Simulation summary

PET-MAD-S 1.6 (machine-learned potential) run on HfTi₃Ge₄ (space group Pmmm, #47) finished: volume of the conventional unit cell = 132.3 Å³, number of formula units Z = 1